Simulation summary

With PET-OMAD-S (machine-learned potential), we obtain for Ta2ZrTiN4 (P3m1) a Hill-averaged shear modulus GH of 155.2 GPa, a modulus of elasticity (Hill average) of 392.0 GPa, an elastic stiffness constant C11 of 497.8 GPa, an elastic stiffness constant C12 of 166.1 GPa, an elastic stiffness constant C13 of 162.9 GPa and an elastic stiffness constant C33 of 501.2 GPa.

With SevenNet-0 (machine-learned potential), we obtain for Ti5Fe4Ir (P4/mmm) a Hill-averaged shear modulus GH of 22.80 GPa, a modulus of elasticity (Hill average) of 65.67 GPa, an elastic stiffness constant C11 of 252.4 GPa, an elastic stiffness constant C12 of 138.7 GPa, an elastic stiffness constant C13 of 152.9 GPa and an elastic stiffness constant C33 of 252.7 GPa.

With PET-OMat-S (machine-learned potential), we obtain for Cd2Zn5S5Se2 (R3m) a Hill-averaged shear modulus GH of 25.97 GPa, a modulus of elasticity (Hill average) of 67.97 GPa, an elastic stiffness constant C11 of 98.27 GPa, an elastic stiffness constant C12 of 39.83 GPa, an elastic stiffness constant C13 of 35.84 GPa and an elastic stiffness constant C33 of 113.4 GPa.

Calculations on Hg3ZnSTe3 (R3m) with Stillinger-Weber (force field) yield a Hill-averaged shear modulus GH of 16.51 GPa, a modulus of elasticity (Hill average) of 44.58 GPa, an elastic stiffness constant C11 of 74.06 GPa, an elastic stiffness constant C12 of 38.39 GPa, an elastic stiffness constant C13 of 36.55 GPa and an elastic stiffness constant C33 of 75.45 GPa.

Calculations on Sr2Ag2NiO2Se2 (I4/mmm) with MACE-MPA-0 (machine-learned potential) yield a Hill-averaged shear modulus GH of 26.13 GPa, a modulus of elasticity (Hill average) of 64.82 GPa, an elastic stiffness constant C11 of 93.08 GPa, an elastic stiffness constant C12 of 38.21 GPa, an elastic stiffness constant C13 of 24.41 GPa and an elastic stiffness constant C33 of 45.07 GPa.

Calculations on Y3Sc2GaN6 (P3m1) with PBEsol yield a Hill-averaged shear modulus GH of 98.19 GPa, a modulus of elasticity (Hill average) of 250.7 GPa, an elastic stiffness constant C11 of 333.6 GPa, an elastic stiffness constant C12 of 129.9 GPa and an elastic stiffness constant C13 of 96.59 GPa.

With MACE-MPA-0 (machine-learned potential), we obtain for Ag2InAlTe2Se2 (P1) a Hill-averaged shear modulus GH of 14.18 GPa, a modulus of elasticity (Hill average) of 38.09 GPa, a Poisson's ratio from the Hill-averaged bulk and shear moduli of 0.343, a polycrystalline longitudinal sound velocity of 3.346 km/s, a S-wave velocity of the polycrystalline material of 1.635 km/s and a ΘD (elastic) of 175.7 K.

Calculations on KLuO2 (P63/mmc) with MACE-MPA-0 (machine-learned potential) yield a Hill-averaged shear modulus GH of 51.04 GPa, a modulus of elasticity (Hill average) of 127.9 GPa, an elastic stiffness constant C11 of 190.6 GPa, an elastic stiffness constant C12 of 54.57 GPa, an elastic stiffness constant C13 of 31.29 GPa and an elastic stiffness constant C33 of 167.2 GPa.

With PET-MAD-S 1.6 (machine-learned potential), we obtain for TaNb2V2 (Cm) a Hill-averaged shear modulus GH of 29.05 GPa, a modulus of elasticity (Hill average) of 81.62 GPa, a Γ-point frequency of the computational cell's topmost phonon branch of 209.8 1/cm, a ΔE_mix vs. I4/m TaNb4 and I4/m TaV4 of 29.39 meV/atom, a Poisson's ratio from the Hill-averaged bulk and shear moduli of 0.405 and a polycrystalline longitudinal sound velocity of 4.382 km/s.

With PET-OMat-S (machine-learned potential), we obtain for SrZnO2 (P4/mmm) a Hill-averaged shear modulus GH of 49.30 GPa, a modulus of elasticity (Hill average) of 126.5 GPa, an elastic stiffness constant C11 of 194.6 GPa, an elastic stiffness constant C12 of 141.7 GPa, an elastic stiffness constant C13 of 25.47 GPa and an elastic stiffness constant C33 of 150.5 GPa.

Calculations on Pb3Sn3SeTe5 (P2/m) with PBEsol yield a Hill-averaged shear modulus GH of 29.06 GPa, a modulus of elasticity (Hill average) of 72.32 GPa, a Poisson's ratio from the Hill-averaged bulk and shear moduli of 0.244, a polycrystalline longitudinal sound velocity of 3.393 km/s, a S-wave velocity of the polycrystalline material of 1.973 km/s and a ΘD (elastic) of 206.6 K.

Calculations on Mg2Zn2S3Te (R3m) with PBEsol yield a Hill-averaged shear modulus GH of 17.34 GPa, a modulus of elasticity (Hill average) of 47.24 GPa, an elastic stiffness constant C11 of 90.48 GPa, an elastic stiffness constant C12 of 40.55 GPa and an elastic stiffness constant C13 of 36.07 GPa.

With PET-MAD-S 1.6 (machine-learned potential), we obtain for CdHg2Zn2S5 (R3m) a Hill-averaged shear modulus GH of 18.77 GPa, a modulus of elasticity (Hill average) of 51.15 GPa, an elastic stiffness constant C11 of 83.32 GPa, an elastic stiffness constant C12 of 49.40 GPa, an elastic stiffness constant C13 of 45.71 GPa and an elastic stiffness constant C33 of 114.6 GPa.

Calculations on ZnHg4SSeTe3 (Cm) with MACE-MPA-0 (machine-learned potential) yield a Hill-averaged shear modulus GH of 13.67 GPa, a modulus of elasticity (Hill average) of 36.40 GPa, a Poisson's ratio from the Hill-averaged bulk and shear moduli of 0.331, a polycrystalline longitudinal sound velocity of 2.763 km/s, a S-wave velocity of the polycrystalline material of 1.389 km/s and a ΘD (elastic) of 146.2 K.

Calculations on Cd5ZnS2Te4 (P3m1) with SOGGA yield a Hill-averaged shear modulus GH of 15.44 GPa, a modulus of elasticity (Hill average) of 41.87 GPa, an elastic stiffness constant C11 of 72.77 GPa, an elastic stiffness constant C12 of 36.48 GPa and an elastic stiffness constant C13 of 34.09 GPa.

With MACE-MPA-0 (machine-learned potential), we obtain for CuHg2InTe4 (Cm) a Hill-averaged shear modulus GH of 14.32 GPa, a modulus of elasticity (Hill average) of 38.02 GPa, a Poisson's ratio from the Hill-averaged bulk and shear moduli of 0.327, a polycrystalline longitudinal sound velocity of 2.898 km/s, a S-wave velocity of the polycrystalline material of 1.469 km/s and a ΘD (elastic) of 151.2 K.

With rVV10, we obtain for Hf3Pt2Se10 (C2/m) a Hill-averaged shear modulus GH of 17.62 GPa, a modulus of elasticity (Hill average) of 45.24 GPa and a Poisson's ratio from the Hill-averaged bulk and shear moduli of 0.284.

With PBEsol+D3, we obtain for Cu2CdSiS2Se2 (Fmm2) a Hill-averaged shear modulus GH of 24.09 GPa, a modulus of elasticity (Hill average) of 65.89 GPa, a Poisson's ratio from the Hill-averaged bulk and shear moduli of 0.368, a polycrystalline longitudinal sound velocity of 4.772 km/s and a S-wave velocity of the polycrystalline material of 2.182 km/s.

With r2SCAN, we obtain for ScYSe3 (P21/m) (on the lattice of ScBiSe3) a Hill-averaged shear modulus GH of 19.40 GPa, a modulus of elasticity (Hill average) of 48.70 GPa, a Poisson's ratio from the Hill-averaged bulk and shear moduli of 0.255, a polycrystalline longitudinal sound velocity of 3.683 km/s and a S-wave velocity of the polycrystalline material of 2.112 km/s.

With PET-MAD-S 1.6 (machine-learned potential), we obtain for La3LuN2Se2F2 (Cm) a Hill-averaged shear modulus GH of 32.74 GPa, a modulus of elasticity (Hill average) of 84.43 GPa, a Γ-point frequency of the computational cell's topmost phonon branch of 524.3 1/cm, a ΔE_mix vs. C2/m La2NSeF and C2/m Lu2NSeF of 54.38 meV/atom, a Poisson's ratio from the Hill-averaged bulk and shear moduli of 0.289 and a polycrystalline longitudinal sound velocity of 4.168 km/s.

With MACE-MPA-0 (machine-learned potential), we obtain for Ir4Ni (Immm) a Hill-averaged shear modulus GH of 170.9 GPa, a modulus of elasticity (Hill average) of 444.6 GPa, a Poisson's ratio from the Hill-averaged bulk and shear moduli of 0.301, a polycrystalline longitudinal sound velocity of 5.493 km/s, a S-wave velocity of the polycrystalline material of 2.933 km/s and a ΘD (elastic) of 406.4 K.

With PET-OMat-S (machine-learned potential), we obtain for RbCrSe2 (R-3m) a Hill-averaged shear modulus GH of 26.07 GPa, a modulus of elasticity (Hill average) of 65.23 GPa, an elastic stiffness constant C11 of 85.88 GPa, an elastic stiffness constant C12 of 25.60 GPa, an elastic stiffness constant C13 of 23.27 GPa and an elastic stiffness constant C33 of 77.68 GPa.

Measurements on Bi2O2Se (I4/mmm) at ambient pressure find a Young's modulus of 59.9 GPa. With r2SCAN, we obtain for Bi2O2Se (I4/mmm) (at 5 GPa) a Hill-averaged shear modulus GH of 41.41 GPa, a modulus of elasticity (Hill average) of 110.4 GPa, an elastic stiffness constant C11 of 195.2 GPa, an elastic stiffness constant C12 of 99.28 GPa and an elastic stiffness constant C13 of 64.69 GPa.

With PBEsol, we obtain for Sr2GaNbO6 (I4/m) a Hill-averaged shear modulus GH of 58.44 GPa, a modulus of elasticity (Hill average) of 157.4 GPa, an elastic stiffness constant C11 of 288.4 GPa, an elastic stiffness constant C12 of 88.38 GPa and an elastic stiffness constant C13 of 125.3 GPa.

With optB88-vdW, we obtain for Mg2SiSe4 (Fd-3m) a Hill-averaged shear modulus GH of 29.93 GPa, a modulus of elasticity (Hill average) of 77.36 GPa, an elastic stiffness constant C11 of 90.06 GPa, an elastic stiffness constant C12 of 47.98 GPa, an elastic stiffness constant C44 of 37.91 GPa and a Poisson's ratio from the Hill-averaged bulk and shear moduli of 0.292.

Calculations on Ba7GaBi2O2 (I4/mmm) with MACE-MPA-0 (machine-learned potential) yield a Hill-averaged shear modulus GH of 15.58 GPa, a modulus of elasticity (Hill average) of 39.94 GPa, an elastic stiffness constant C11 of 55.61 GPa, an elastic stiffness constant C12 of 19.19 GPa, an elastic stiffness constant C13 of 18.80 GPa and an elastic stiffness constant C33 of 49.87 GPa.

Calculations on VRuIrSi3 (Pmm2) with MACE-MPA-0 (machine-learned potential) yield a Hill-averaged shear modulus GH of 35.87 GPa, a modulus of elasticity (Hill average) of 100.8 GPa, a Poisson's ratio from the Hill-averaged bulk and shear moduli of 0.405, a polycrystalline longitudinal sound velocity of 5.484 km/s, a S-wave velocity of the polycrystalline material of 2.192 km/s and a ΘD (elastic) of 294.1 K.

Calculations on Ca2HgO3 (P-3m1) with PBEsol+D3(BJ) (remark: doubtful: the cell is unstable against strain in DFT) yield a Hill-averaged shear modulus GH of 32.79 GPa, a modulus of elasticity (Hill average) of 90.68 GPa, an elastic stiffness constant C11 of 208.5 GPa, an elastic stiffness constant C12 of 92.50 GPa, an elastic stiffness constant C13 of 91.77 GPa and an elastic stiffness constant C33 of 190.5 GPa.

With WC, we obtain for BaZnGe2O6 (R-3) a Hill-averaged shear modulus GH of 47.35 GPa, a modulus of elasticity (Hill average) of 123.8 GPa, an elastic stiffness constant C11 of 243.2 GPa, an elastic stiffness constant C12 of 83.00 GPa and an elastic stiffness constant C13 of 33.47 GPa.

With PET-MAD-S 1.6 (machine-learned potential), we obtain for VRh2Ga (P4/mmm) a Hill-averaged shear modulus GH of 82.47 GPa, a modulus of elasticity (Hill average) of 217.7 GPa, an elastic stiffness constant C11 of 316.9 GPa, an elastic stiffness constant C12 of 119.8 GPa, an elastic stiffness constant C13 of 166.4 GPa and an elastic stiffness constant C33 of 275.2 GPa.

With MACE-MPA-0 (machine-learned potential), we obtain for Ru5Ni (P-6m2) a Hill-averaged shear modulus GH of 173.0 GPa, a modulus of elasticity (Hill average) of 436.2 GPa, an elastic stiffness constant C11 of 588.0 GPa, an elastic stiffness constant C12 of 187.8 GPa, an elastic stiffness constant C13 of 169.1 GPa and an elastic stiffness constant C33 of 514.2 GPa.

Calculations on SnPb2ZnSeTe3 (Pm) with PET-MAD-S 1.6 (machine-learned potential) yield a Hill-averaged shear modulus GH of 13.19 GPa, a modulus of elasticity (Hill average) of 33.78 GPa, a Γ-point frequency of the computational cell's topmost phonon branch of 152.0 1/cm, a ΔE_mix vs. Amm2 Pb3ZnSeTe3 and Amm2 Sn3ZnSeTe3 of -0.581 meV/atom, a Poisson's ratio from the Hill-averaged bulk and shear moduli of 0.281 and a polycrystalline longitudinal sound velocity of 2.539 km/s.